{"formula": "GaSbO₃", "sg": "R3̄", "xc": "r2SCAN+rVV10", "energy separation between the two highest valence bands [eV]": 1.00}
{"formula": "Sr₃Bi₂Te₂S₄", "sg": "R3̄m", "xc": "r2SCAN+rVV10", "F_vib(50 K) [meV atom⁻¹]": 24, "F_vib(100 K) [meV atom⁻¹]": 18, "F_vib(200 K) [meV atom⁻¹]": -6, "F_vib(298 K) [meV atom⁻¹]": -42, "F_vib(600 K) [meV atom⁻¹]": -196, "F_vib(1000 K) [meV atom⁻¹]": -459}
{"formula": "Zn₂NiAsO₆", "sg": "C2/c", "xc": "r2SCAN+U", "first-neighbor distance r(As–O) [Å]": 1.77, "first-neighbor distance r(Ni–O) [Å]": 1.88, "first-neighbor distance r(Zn–O) [Å]": 1.92}
{"formula": "Bi₂Se₂S", "sg": "R3m", "xc": "r2SCAN with spin–orbit coupling", "remark": "The undoped crystal's own electrons and holes change the coefficient by 10 μV/K or more up to 10¹⁸ per cm³ at 300 K, up to 10¹⁹ at 600 K and up to 10²⁰ at 900 K, and the second set's often at heavier doping and lower temperature too. Those values, of which some even have their sign reversed, hang on the gap, and on giving electrons and holes the same relaxation time. r2SCAN usually makes a gap too narrow. HSE06 gives these bands a gap of 0.38 eV", "σ_aa/τ at zero doping and T = 300 K [×10¹⁸ per Ω m s]": 0.015, "σ_aa/τ at zero doping and T = 600 K [×10¹⁸ per Ω m s]": 0.51, "σ_aa/τ at zero doping and T = 900 K [×10¹⁸ per Ω m s]": 2.2, "conductivity-to-relaxation-time ratio (undoped, c direction, 300 K) [×10¹⁸ per Ω m s]": 0.0043, "conductivity-to-relaxation-time ratio (undoped, c direction, 600 K) [×10¹⁸ per Ω m s]": 0.12, "conductivity-to-relaxation-time ratio (undoped, c direction, 900 K) [×10¹⁸ per Ω m s]": 0.47}
{"formula": "La₂AsTe", "sg": "P4/mmm", "xc": "r2SCAN+rVV10", "ΔE_f [eV per atom]": -1.8}
{"formula": "W₂CoB₂", "sg": "P4/mbm", "xc": "r²SCAN", "compression modulus [GPa]": 352}
{"formula": "Ba₇RhAu₃", "sg": "Cm", "xc": "r²SCAN", "density of states at the Fermi level [per eV per atom]": 0.65}
{"formula": "SrPbO₃", "sg": "Pnma", "xc": "r2SCAN+rVV10", "rigidity modulus [GPa]": 36, "Young's modulus [GPa]": 97}
{"formula": "amorphous Ge31Te69", "xc": "r2SCAN+rVV10", "remark": "a learned potential made the glass", "mass density [g/cm3]": 5.396, "Young's modulus [GPa]": 20.848, "average number of nearest neighbors per atom": 2.667, "mean bond distance [Å]": 2.676, "formation energy relative to the pure elements [eV per atom]": 0.061}
{"formula": "Ga₀.₁₈₇₅In₀.₈₁₂₅P/In₀.₈₇₅Ga₀.₁₂₅As₀.₃₇₅P₀.₆₂₅ heterojunction on InP(001)", "xc": "HSE06 with spin–orbit coupling", "conduction band lineup (In0.875Ga0.125As0.375P0.625 measured from Ga0.1875In0.8125P) [eV]": -0.249, "valence band lineup (Ga0.1875In0.8125P measured from In0.875Ga0.125As0.375P0.625) [eV]": -0.135, "calculated band gap of Ga0.1875In0.8125P [eV]": 1.368, "calculated band gap of In₀.₈₇₅Ga₀.₁₂₅As₀.₃₇₅P₀.₆₂₅ [eV]": 0.985}
{"formula": "B2 TiRu", "sg": "Pm-3m", "case": "+6.75% shear strain between [001] and [110]", "xc": "HSE06", "frequency of the lowest Γ-point optical mode (negative values denote imaginary frequencies) [cm⁻¹]": 213.9}
{"formula": "SrCaLu₂O₅", "sg": "Cmcm", "xc": "r²SCAN", "calculated band gap [eV]": 3.9}
{"formula": "La₂ZnS₄", "sg": "Pnma", "case": "for T = 600 K", "xc": "r2SCAN+rVV10", "cutoff frequency for 50% of the phonon heat transport [cm⁻¹]": 31, "cutoff frequency for 90% of the phonon heat transport [cm⁻¹]": 102}
{"formula": "PbPo", "sg": "F-43m", "xc": "r²SCAN", "CBM effective mass [m0]": 0.49}
{"formula": "Ga₂GeSe", "sg": "I4̄2d", "xc": "r²SCAN", "frequency of the lowest Γ-point optical mode (negative values denote imaginary frequencies) [cm⁻¹]": 69.69, "orientation-averaged phonon thermal conductivity at 300 K [W/(m K)]": 9.909, "κ_ph(300 K) perpendicular to the c axis [W/(m K)]": 9.962, "κ_L,c(300 K) [W/(m K)]": 9.805, "lattice thermal conductivity (κ_xx + κ_yy + κ_zz)/3 at 300 K with one isotope per element [W/(m K)]": 10.15}
{"formula": "Ba₂PdPt₃", "sg": "R3̄m", "xc": "r²SCAN", "size of the Pd NMR quadrupolar coupling C_Q [MHz]": 221, "maximum palladium nuclear quadrupole resonance (NQR) frequency [MHz]": 66.2}
{"formula": "Zr₂TaAu", "sg": "Pmmm", "xc": "r²SCAN", "real part of the dielectric function at 633 nm": -5.3, "ε″(633 nm)": 25}
{"formula": "α-FeSO₄", "observed": "density = 3.65 g/cm³ (α, CrVO4 type, powder, X-ray density)", "xc": "r2SCAN+U", "E_above_hull [meV atom⁻¹]": 45, "ρ [g/cm3]": 3.53}
{"formula": "MnIr₅", "sg": "P2/m", "xc": "PET-OMat-S (machine-learned potential)", "volume per atom [A^3/atom]": 14}
{"formula": "I4̄2d ZnGeP₂(110)/F4̄3m ZnS(110)", "xc": "HSE06", "remark": "not checked against measurements", "valence band lineup (ZnGeP₂ measured from ZnS) [eV]": 1.29, "conduction band lineup (ZnGeP₂ measured from ZnS) [eV]": -0.25}
{"formula": "PdAu₆Al", "sg": "Amm2", "xc": "r²SCAN", "mean imaginary dielectric constant ε₂ due to interband transitions at wavelengths of 800 to 2500 nm": 46}
{"formula": "Sc₆GaS₄", "sg": "Cmcm", "xc": "r²SCAN", "ρλ along the worst axis [×10⁻¹⁶ Ω m²]": 38.2}
{"formula": "Ba₂CaTeO₆", "sg": "Fm3̄m", "xc": "r²SCAN", "specific heat capacity at 300 K [J/(g K)]": 0.380}
{"formula": "ZnCd₂Se₃", "sg": "I2₁2₁2₁", "xc": "optPBE-vdW", "volume per atom [A^3/atom]": 25}
{"formula": "Al5P2AsN2", "sg": "I-4m2", "xc": "LDA", "frequency of the lowest Γ-point optical mode (negative values denote imaginary frequencies) [cm⁻¹]": 75.67, "⟨ε_∞⟩": 8.108, "directionally averaged long-wavelength refractive index": 2.848, "birefringence (n_e − n_o)": 0.100}
{"formula": "Sr₂NiNbO₆", "sg": "C2/m", "xc": "r2SCAN+U", "plasma energy [eV]": 2.69, "RMS Fermi velocity [×10⁵ m/s]": 4.95, "λ × ρ_0 [×10⁻¹⁶ Ω m²]": 34.5, "current spin polarisation P [%]": 100}
{"formula": "HfTaPt₄", "sg": "C2/m", "xc": "r²SCAN", "average Bader charge of Hf [e]": 1.96, "average Bader charge of Ta [e]": 1.82, "average Bader charge of Pt [e]": -0.94}
{"formula": "TiRuO₃", "sg": "R3̄", "case": "neutral Ru vacancy (V_Ru), periodic cell with 40 atoms", "xc": "HSE06", "calculated largest spacing between adjacent energy levels near the Fermi level [eV]": 0.843, "calculated E_LUMO − E_HOMO [eV]": 0.129, "total magnetization of the cell [μ_B]": 2, "largest local spin magnetic moment μ_spin [μ_B]": 0.365}
{"formula": "La₂Mg₂In₃", "sg": "Cmcm", "xc": "r²SCAN", "average volume of lanthanum atoms by Bader partitioning [Å3]": 27.0, "average volume of magnesium atoms by Bader partitioning [Å3]": 8.9, "average volume of indium atoms by Bader partitioning [Å3]": 41.6}
{"formula": "Pd₆Au₅Al", "sg": "Immm", "xc": "r²SCAN", "volume-specific absorption cross-section σ_abs/V of a small sphere in H₂O (400–700 nm) [μm²/μm³]": 20, "volume-specific absorption cross-section σ_abs/V of a small sphere in H₂O (700–1350 nm) [μm²/μm³]": 4.6}
{"formula": "YSc₂RhGa₃Ge₂", "sg": "Amm2", "xc": "r²SCAN", "remark": "metallic, and in good metals electrons carry most of the heat", "K/μ": 1.52, "longitudinal wave speed c_L [km s⁻¹]": 5.52, "v_t [km s⁻¹]": 3.27, "average sound velocity [km s⁻¹]": 3.62, "Debye characteristic temperature [K]": 412, "lower limit of lattice thermal conductivity [W/(m K)]": 0.98}
{"formula": "Ge₂N₂O", "sg": "Cmc2₁", "case": "-1% [010] uniaxial strain", "observed": "Ge2N2O (phase not stated): refractive index = 1.8 (film, GeO2 layer nitrided by long ammonia anneal)", "xc": "r²SCAN", "frequency of the lowest Γ-point optical mode (negative values denote imaginary frequencies) [cm⁻¹]": 143.6, "⟨ε_∞⟩": 3.842, "directionally averaged long-wavelength refractive index": 1.960}